According to r2SCAN, Ba₂TiOF₆ (Cc) has a unit-cell volume (40 atoms) of 624.0 Å³ and a volume per atom of 15.60 Å³.

According to PET-MAD-S 1.6 (machine-learned potential), CdZnO₂ (C222) has a unit-cell volume of 331.2 Å³ and a number of formula units Z of 6.

At the LDA level, MgCd₂NiO₄ (P3m1) shows a unit-cell volume of 105.0 Å³, a number of atoms in the cell of 8 and a volume per atom of 13.13 Å³.

According to rev-vdW-DF2, alpha-quartz silicon(IV) oxide (P3₁21) has a unit-cell volume (Z = 3) of 109.9 Å³ and a volume per atom of 12.21 Å³.

At the BEEF-vdW level, manganous bromide (P3̄m1) shows a unit-cell volume of 88.68 Å³ and a number of formula units Z of 1.

At the r2SCAN level, Cs₂NaYbI₆ (Fm3̄m) shows a unit-cell volume of 1804 Å³, a number of formula units Z of 4 and a volume per atom of 45.10 Å³.

At the r2SCAN level, La₉Cu₄Pd₅O₁₈ (P4/mmm) shows a unit-cell volume (Z = 1) of 502.9 Å³.

At the PBEsol level, 8H-carborundum shows a unit-cell volume (Z = 8) of 165.4 Å³ and a volume per atom of 10.34 Å³.

According to r2SCAN, Hf2TaV3C4 (P-3m1) has a unit-cell volume (Z = 1) of 126.2 Å³.

According to PBE, SSi₃O₈ (C2) has a unit-cell volume (24 atoms) of 340.4 Å³.

At the r2SCAN+U level, NiAl₃O₅ (P2/m) shows a unit-cell volume of 389.9 Å³ and a number of atoms in the cell of 36.

According to r2SCAN+U+rVV10, ScCrCl6 (C2) has a unit-cell volume (16 atoms) of 383.0 Å³ and a volume per atom of 23.94 Å³.

At the r2SCAN+rVV10 level, AgHg₂AsI₂ (I4̄2d) shows a unit-cell volume (24 atoms) of 779.5 Å³ and a volume per atom of 32.48 Å³.

At the r2SCAN+rVV10 level, KYZnCl₆ (P3̄1c) shows a unit-cell volume (18 atoms) of 504.2 Å³ and a volume per atom of 28.01 Å³.

At the PBE+D3(BJ) level, InSb3Te6 (R3m) shows a unit-cell volume (hexagonal axes, 30 atoms) of 932.2 Å³ and a volume per atom of 31.07 Å³.

At the r2SCAN level, Pt₅Ni₂Ge₄ (P3m1) shows a unit-cell volume (11 atoms) of 170.6 Å³.

At the LDA level, InGaAl2O6 (Cm) shows a unit-cell volume of 202.1 Å³ and a number of atoms in the cell of 20.

According to r2SCAN+rVV10, WMn₂ (Fd3̄m) has a unit-cell volume (Z = 8) of 288.0 Å³ and a volume per atom of 12.00 Å³.

At the r2SCAN level, Co2HgAs2 (I4/mmm) shows a unit-cell volume (Z = 2) of 207.5 Å³.

At the HSE06 level, Pt4AgTiCu4 (Pmmm) shows a unit-cell volume (Z = 1) of 141.4 Å³.

According to r2SCAN+rVV10, Tl₂PtBrCl₃ (Amm2) has a unit-cell volume (Z = 2) of 424.6 Å³ and a volume per atom of 30.33 Å³.

According to PBE, yttrium(III) fluoride (Pm3̄m) has a unit-cell volume (Z = 1) of 84.00 Å³.

At the r2SCAN level, LaMnCoC2 (I-4m2) shows a unit-cell volume (10 atoms) of 125.5 Å³.

According to MACE-MPA-0 (machine-learned potential), V4Mo5 (C2/m) has a unit-cell volume of 265.6 Å³ and a number of atoms in the cell of 18.

According to GFN1-xTB (tight binding), Sn4CSi3 (Amm2) has a unit-cell volume of 372.0 Å³ and a number of formula units Z of 2.

According to HSE06, Na₂SrMgBi₂ (P4̄m2) has a unit-cell volume of 208.6 Å³, a number of formula units Z of 1 and a volume per atom of 34.77 Å³.

According to MACE-MPA-0+D3(BJ) (machine-learned potential), GaInS₃ (Cmc2₁) has a unit-cell volume of 439.4 Å³ and a number of formula units Z of 4.

According to r2SCAN, CsCl-type RhIn (Pm3̄m) has a unit-cell volume (2 atoms) of 32.90 Å³.

According to r2SCAN+D4, HfPtGe (Pnma) has a unit-cell volume of 200.2 Å³ and a number of atoms in the cell of 12.

At the r2SCAN level, Sc2GeS4 (C2/m) shows a unit-cell volume of 302.9 Å³ and a number of atoms in the cell of 14.

According to r2SCAN+rVV10, PtBi2Se (R-3m) has a unit-cell volume (hexagonal axes, Z = 3) of 298.9 Å³ and a volume per atom of 24.91 Å³.

At the OFR2 level, Mg₃AlGaS₆ (R3m) shows a unit-cell volume (hexagonal axes, 33 atoms) of 679.5 Å³.